{"formula": "amorphous Sb38As22Te40", "xc": "r2SCAN+rVV10", "remark": "a learned potential made the glass", "vibrational contribution to the entropy at 300 K [k_B per atom]": 5.74, "vibrational zero-point energy [meV/atom]": 19.3}
{"formula": "a-Nb2O5-Ta2O5-TiO2 (23 mol% TiO2 and 15.9 mol% Ta2O5, balance Nb2O5)", "xc": "r2SCAN+rVV10", "remark": "a learned potential made the glass; the cells have voids", "vibrational contribution to the entropy at 300 K [k_B per atom]": 2.36, "vibrational zero-point energy [meV/atom]": 71.8}
{"formula": "a-Si0.21C0.63N0.16 (mass density 2.196 g cm⁻³)", "xc": "r2SCAN+rVV10", "remark": "a learned potential made the glass", "vibrational contribution to the entropy at 300 K [k_B per atom]": 1.074, "vibrational zero-point energy [meV/atom]": 132}
{"formula": "a-HfO2-SrO (31 mol% SrO, balance HfO2)", "xc": "r2SCAN+rVV10", "remark": "a learned potential made the glass", "vibrational contribution to the entropy at 300 K [k_B per atom]": 2.72, "vibrational zero-point energy [meV/atom]": 61.7}
{"formula": "a-Zn0.55Sn0.3In0.15O1.375", "xc": "r2SCAN+rVV10", "remark": "a learned potential made the glass", "vibrational contribution to the entropy at 300 K [k_B per atom]": 2.67, "vibrational zero-point energy [meV/atom]": 61.7}
{"formula": "a-SiO2-B2O3-Al2O3-Li2O (16 mol% B2O3, 6.4 mol% Al2O3 and 5.8 mol% Li2O, balance SiO2)", "xc": "r2SCAN+rVV10", "remark": "a learned potential made the glass", "vibrational contribution to the entropy at 300 K [k_B per atom]": 1.71, "vibrational zero-point energy [meV/atom]": 108}
{"formula": "amorphous Nb37La36Hf27 oxide", "xc": "r2SCAN+rVV10", "remark": "a learned potential made the glass", "vibrational contribution to the entropy at 300 K [k_B per atom]": 2.62, "vibrational zero-point energy [meV/atom]": 64.1}
{"formula": "a-SiO2-B2O3-Al2O3 (25.7 mol% B2O3 and 21.3 mol% Al2O3, balance SiO2)", "xc": "r2SCAN+rVV10", "remark": "a learned potential made the glass", "vibrational contribution to the entropy at 300 K [k_B per atom]": 1.66, "vibrational zero-point energy [meV/atom]": 109}
{"formula": "amorphous Lu2O3/TiO2-doped HfO2 (17.6 mol% Lu2O3 and 7.1 mol% TiO2)", "xc": "r2SCAN+rVV10", "remark": "a learned potential made the glass", "vibrational contribution to the entropy at 300 K [k_B per atom]": 2.54, "vibrational zero-point energy [meV/atom]": 65.3}
{"formula": "a-B0.67Si0.33OxNy (N/(N+O) = 0.26)", "xc": "r2SCAN+rVV10", "remark": "a learned potential made the glass", "vibrational contribution to the entropy at 300 K [k_B per atom]": 1.43, "vibrational zero-point energy [meV/atom]": 125}
{"formula": "amorphous Hf57Al31Ti6Zr6 oxide", "xc": "r2SCAN+rVV10", "remark": "a learned potential made the glass", "vibrational contribution to the entropy at 300 K [k_B per atom]": 2.18, "vibrational zero-point energy [meV/atom]": 74.6}
{"formula": "a-As21Ge28Se51", "xc": "r2SCAN+rVV10", "remark": "a learned potential made the glass", "vibrational contribution to the entropy at 300 K [k_B per atom]": 4.74, "vibrational zero-point energy [meV/atom]": 28.0}
{"formula": "a-La2O3-Sc2O3-TiO2-ZrO2 (26.6 mol% La2O3, 23 mol% ZrO2 and 17.3 mol% Sc2O3, balance TiO2)", "xc": "r2SCAN+rVV10", "remark": "a learned potential made the glass", "vibrational contribution to the entropy at 300 K [k_B per atom]": 2.47, "vibrational zero-point energy [meV/atom]": 63.8}
{"formula": "a-ZrO2-Ta2O5-HfO2 (26.6 mol% Ta2O5 and 12.7 mol% HfO2, balance ZrO2)", "xc": "r2SCAN+rVV10", "remark": "a learned potential made the glass", "vibrational contribution to the entropy at 300 K [k_B per atom]": 2.33, "vibrational zero-point energy [meV/atom]": 70.1}
{"formula": "amorphous Si61Ca15Mg13B11 oxynitride with 45% N", "xc": "r2SCAN+rVV10", "remark": "a learned potential made the glass", "vibrational contribution to the entropy at 300 K [k_B per atom]": 1.64, "vibrational zero-point energy [meV/atom]": 101}
{"formula": "amorphous Si24Se50Te26", "xc": "r2SCAN+rVV10", "remark": "a learned potential made the glass", "vibrational contribution to the entropy at 300 K [k_B per atom]": 4.75, "vibrational zero-point energy [meV/atom]": 33.2}
{"formula": "a-Al0.51B0.49O1.5", "xc": "r2SCAN+rVV10", "remark": "a learned potential made the glass", "vibrational contribution to the entropy at 300 K [k_B per atom]": 1.54, "vibrational zero-point energy [meV/atom]": 110}
{"formula": "a-Hf0.71La0.23Al0.06OxNy (N/(N+O) = 0.36)", "xc": "r2SCAN+rVV10", "remark": "a learned potential made the glass", "vibrational contribution to the entropy at 300 K [k_B per atom]": 2.63, "vibrational zero-point energy [meV/atom]": 64.5}
{"formula": "a-Ge32S38Te30", "xc": "r2SCAN+rVV10", "remark": "a learned potential made the glass", "vibrational contribution to the entropy at 300 K [k_B per atom]": 4.51, "vibrational zero-point energy [meV/atom]": 32.9}
{"formula": "a-Hf0.52Al0.48OxNy (N/(N+O) = 0.5)", "xc": "r2SCAN+rVV10", "remark": "a learned potential made the glass", "vibrational contribution to the entropy at 300 K [k_B per atom]": 2.08, "vibrational zero-point energy [meV/atom]": 78.7}
{"formula": "a-Ge33Se28Te39", "xc": "r2SCAN+rVV10", "remark": "a learned potential made the glass", "vibrational contribution to the entropy at 300 K [k_B per atom]": 5.28, "vibrational zero-point energy [meV/atom]": 23.6}
{"formula": "a-TiO2-Ta2O5-Sc2O3-ZrO2 (13.8 mol% Ta2O5, 6 mol% Sc2O3 and 6 mol% ZrO2, balance TiO2)", "xc": "r2SCAN+rVV10", "remark": "a learned potential made the glass", "vibrational contribution to the entropy at 300 K [k_B per atom]": 2.15, "vibrational zero-point energy [meV/atom]": 73.6}
{"formula": "amorphous B60H33C7 at 1.481 g/cm³", "xc": "r2SCAN+rVV10", "remark": "a learned potential made the glass; the alloy has partly unmixed", "vibrational contribution to the entropy at 300 K [k_B per atom]": 0.885, "vibrational zero-point energy [meV/atom]": 173}
{"formula": "amorphous Nb2O5/Ta2O5-doped TiO2 (16.2 mol% Nb2O5 and 3.6 mol% Ta2O5)", "xc": "r2SCAN+rVV10", "remark": "a learned potential made the glass", "vibrational contribution to the entropy at 300 K [k_B per atom]": 2.16, "vibrational zero-point energy [meV/atom]": 73.7}